## FeRh2Zn intermetallic (P4/mmm)
r²SCAN results
total magnetic moment per formula unit: 4.6 μB

## Na4CuO3 (Cc)
r²SCAN results
total magnetic moment per formula unit: 1.00 μB

## Fe3CoGa intermetallic (R-3m)
r²SCAN+rVV10 results
total magnetic moment per formula unit: 9.2 μB

## Sc4RuIn3 (P4/mmm)
r²SCAN results
total magnetic moment per formula unit: 0.00 μB

## Tm3PbSi (Pm-3m)
r²SCAN results
remark: another spin order may be lower
total magnetic moment per formula unit: 4.91 μB

## Mg2Ir5GaB2 (P4/mbm)
r²SCAN results
total magnetic moment per formula unit: 0.00 μB

## LiZnSiB6 (Cmce)
r²SCAN results
total magnetic moment per formula unit: 0.00 μB

## Nb3H2 (niobium hydride) (C2/m)
r²SCAN results
total magnetic moment per formula unit: 0.00 μB

## PtGe2O6 (Pbcn)
r²SCAN results
total magnetic moment per formula unit: 0.00 μB

## Rb2Sb4S7 (P-1)
r²SCAN+rVV10 results
total magnetic moment per formula unit: 0.00 μB

## Co2NiAl (P4/mmm)
PBEsol+SOC results
remark: other calculations of this phase find no net moment
total magnetic moment per formula unit: 2.86 μB

## Na2TlMnCl6 (R3)
r²SCAN+U+rVV10 results
total magnetic moment per formula unit: 0.00 μB

## wolframite-type NiWO4
HSEsol results
remark: not the ground state
total magnetic moment per formula unit: 2.00 μB

## KMnRhCl6 (P312)
r²SCAN+U+rVV10 results
total magnetic moment per formula unit: 5.00 μB

## C15 ZrCo2 (Fd-3m)
LDA results
total magnetic moment per formula unit: 0.00 μB

## KYVBr6 (P-31c)
r²SCAN+U+rVV10 results
total magnetic moment per formula unit: 3.00 μB

## Hf2ZrMoO (hafnium zirconium molybdenum oxide) (P4/mmm)
PBEsol results
total magnetic moment per formula unit: 0.00 μB

## Li2Si (lithium silicide) (R-3m)
r²SCAN results
total magnetic moment per formula unit: 0.00 μB

## La3W2N7 (lanthanum tungsten nitride) (I4/mmm)
r²SCAN results
total magnetic moment per formula unit: 0.00 μB

## TlCO3 (Cmcm)
r²SCAN results
total magnetic moment per formula unit: 0.00 μB

## TiCoH5 (Imm2)
r²SCAN results
total magnetic moment per formula unit: 0.00 μB

## Er2CdS4 spinel
r²SCAN results
remark: 4f moments left out
total magnetic moment per formula unit: 0.00 μB

## Mg12Zn11SnSe24 (magnesium zinc tin selenide) (Pm)
HSEsol results
total magnetic moment per formula unit: 0.00 μB

## CsRbHfMoN4 (P2_13)
r²SCAN results
total magnetic moment per formula unit: 0.00 μB

## Cs2Ag3InTe4 (cesium silver indium telluride) (P4_2/mcm)
r²SCAN+rVV10 results
total magnetic moment per formula unit: 0.00 μB

## HfGa4 intermetallic (I4/mmm)
PBE results
total magnetic moment per formula unit: 0.00 μB

## Li2ZrWN4 (I-4)
r²SCAN results
total magnetic moment per formula unit: 0.00 μB

## MgZn3O4 (magnesium zinc oxide) (Cm)
HSE06 results
total magnetic moment per formula unit: 0.00 μB

## GdSb12As11Te36 (Cm)
r²SCAN+rVV10 results
remark: the magnetic order is undecided
total magnetic moment per formula unit: 7.00 μB

## GdMg2Ir (Cmcm)
r²SCAN+rVV10 results
remark: the magnetic order is undecided
total magnetic moment per formula unit: 0.00 μB

## FeCo3Pt intermetallic (P2_1/m)
PBEsol results
total magnetic moment per formula unit: 7.96 μB

## RhPtSb2 (rhodium platinum antimonide) (Pmma)
OFR2 results
total magnetic moment per formula unit: 0.00 μB